Simulation summary

compound	space group	system	functional	remark	result
Suzuki-type MgLi6Br8	-	-	DFT-r2SCAN	-	computed minimum direct band gap 5.57 eV
(10-10)-oriented SnCu3 surface	P63/mmc, #194	top layer Sn, then Cu	DFT-r2SCAN	-	scalar surface stress ½ Tr f (positive if tensile) 2.3 N/m
CuMn3Po4	Pccm, #49	-	DFT-r2SCAN	the magnetic order is undecided	maximum on-site magnetic moment 4.29 Bohr magnetons; magnetic polarization J 0.04 T; abs(P(EF)) 27 %; energy of the lowest non-ferromagnetic order relative to the ferromagnetic state -157 meV per magnetic atom
SnGaPt6	I-42m, #121	-	DFT-r2SCAN	-	interband ε2 at 0.5 eV 13; interband ε2 at 0.75 eV 21; interband ε2 at 1 eV 26; interband ε2 at 1.25 eV 29; interband ε2 at 1.5 eV 33; interband ε2 at 2 eV 45
CuAl(SO4)2Cl·14H2O	P-1	-	r2SCAN+U+rVV10	-	electric field gradient Vzz at Cu -21.5 ×10²¹ V/m²; Cu-site field-gradient asymmetry parameter 0.03; abs(CQ) for Cu 115 MHz; position of the highest-frequency peak in the copper NQR spectrum 57.3 MHz; electric field gradient Vzz at Al -0.45 ×10²¹ V/m²; Al-site field-gradient asymmetry parameter 0.64
NiPt2Co3Mo2	I-4m2, #119	-	PET-OMat-S (machine-learned potential)	-	Hill shear modulus 107.9 GPa; E_VRH 280.1 GPa; elastic constant C11 346.1 GPa; elastic constant C12 192.2 GPa; elastic constant C13 177.7 GPa; elastic constant C33 297.8 GPa
AgCaAs	P-62m, #189	-	DFT-r2SCAN	-	average self-force constant of Ca 77 N/m; average self-force constant of Ag 47 N/m; average self-force constant of As 99 N/m
Al14GaAg	Amm2, #38	-	DFT-r2SCAN	-	elastic tensor component C11 135 GPa; elastic tensor component C12 66.1 GPa; elastic tensor component C13 65.8 GPa; elastic tensor component C22 141 GPa; elastic tensor component C23 67.7 GPa; elastic tensor component C33 137 GPa
SnTa2Zr	Cmcm, #63	-	DFT-r2SCAN	-	interband ε2 at 3 eV 16; interband ε2 at 5 eV 12
BaMn2Sn2	I4/mmm	-	DFT-r2SCAN	-	plasma energy ħω_p 0.75 eV; root-mean-square Fermi velocity 2.18 ×10⁵ m/s; ρ0 × λ 202 ×10⁻¹⁶ Ω m²; min. plasma freq. 0.65 eV; highest plasma frequency ωp in any direction 0.79 eV; resistivity scaling figure of merit ρλ for the best axis 181 ×10⁻¹⁶ Ω m²
Cu4Li2Pt	I4/mmm, #139	-	MACE-MPA-0 (machine-learned potential)	-	volume per atom 14 A^3/atom
CrMgBO4	Pnma, #62	-	r2SCAN+U and HSE06	-	wavenumber of the highest-lying longitudinal polar phonon 1160 cm⁻¹
Co2LaSi	Cmcm, #63	-	DFT-r2SCAN	-	site-projected magnetic moment of La -0.11 Bohr magnetons
InAl6N7	R3m	+1% uniaxial strain along [0001], other dimensions held	DFT-PBEsol	doubtful	average electronic part of the relative permittivity 5.156; static refractive index n(0) averaged over directions 2.271
ordered ZnBeSe0.5S1.5	Pmn21, #31	carriers: holes	HSE06 with spin-orbit coupling where it matters, averaged at 300 K, over all directions	-	average hole effective mass (HSE06) 0.68 m_e
TaNpCsO6	Imma, #74	-	r2SCAN shifted to the HSE06 gap	-	index of refraction for a-polarized light (589 nm) 2.15; real part of the refractive index for E ∥ b at 589 nm 2.13; n (E ∥ c, λ = 589 nm) 2.12